DFT results

crystal	space group	system	functional	remark	result
rhombohedral Zn2CoWO6	R3, #146	at 300 K	r²SCAN+U	-	median mean free path (MFP) of heat-conducting phonons 9.7 nm; median heat-carrier speed 2.5 km/s; median relaxation time τ of the heat carriers 3.8 ps
Na2NpSbTe4	P2/m	-	r²SCAN+rVV10	-	DOS effective mass md* of the conduction band 0.44 mₑ; effective density of states in the conduction band at 300 K 7.3e+18 cm⁻³; CB1–CB2 separation within the CBM spin channel 0.00 eV; hole effective mass 1.5 mₑ; m*_DOS,h 2.3 mₑ; effective density of states for holes at T = 300 K 9e+19 cm⁻³
Pd6Cu3AgSb2	Cm	-	HSE06	-	V/N 15.4 Å^3/atom
cubic silver tetracyanoborate (AgBC4N4)	P-43m, #215	-	HSE06	-	ion-clamped dielectric constant 2.31; refraction index 1.52; birefringence 0.000; electronic zero-frequency reflectivity R(0) 0.043; electronic dipole polarizability 13.8 Å³ per formula unit
monoclinic potassium dinitramide (KN3O4)	P2_1/c, #14	-	r2SCAN	-	average Bader volume of K 19.5 Å³; average Bader volume of N 8.5 Å³; average Bader volume of O 15.5 Å³
monoclinic LiBaCoF6	P2_1/c, #14	-	r²SCAN+U shifted to the HSE06 gap	-	static refractive index n(0) 1.55; ion-clamped dielectric constant 2.41; optical constant n at 589 nm 1.57; birefringence Δn at long wavelengths 0.075; double refraction for 589 nm light 0.085; Abbe coefficient 41
tetragonal plutonium oxyfluoride (PuOF)	P4/nmm, #129	-	r2SCAN	-	V/N 15.1 Å^3/atom
tetragonal ZrSnO4	I-4m2, #119	-	GW (G0W0@r²SCAN)	-	calculated smallest direct band-gap energy Eg,dir 5.72 eV; Z_VBM 0.76; QP renormalization factor Z_CBM 0.83; calculated band gap including spin-orbit coupling 5.41 eV; calculated minimum direct band gap with spin-orbit coupling 5.72 eV
cubic Fe4Co3Pt	Im-3m, #229	-	r2SCAN	-	ρ_calc 10.10 g/cc; cohesive energy of the solid 4.99 eV atom⁻¹; D(EF) 0.796 per eV per atom
Ba3CaSi2	Ibam	La on Ba's site, site 4a at 0 0 0.25, in the growth that favours it most	r²SCAN with HSE06 band edges	further charges may be stable	formation energy in the +1 charge state with the Fermi level at the valence band maximum -0.29 eV; formation energy in the 0 charge state with the Fermi level at the valence band maximum 0.05 eV
orthorhombic Ba3SnTe	Pnma, #62	-	r2SCAN	-	ρ_calc 4.85 g/cc; decomposition energy (negative if stable) 79 meV atom⁻¹; cohesive energy of the solid 3.56 eV atom⁻¹
D03 trimanganese silicide	-	-	PBEsol	in its own antiferromagnetic order	total magnetic moment per atom 0.00 Bohr magnetons per atom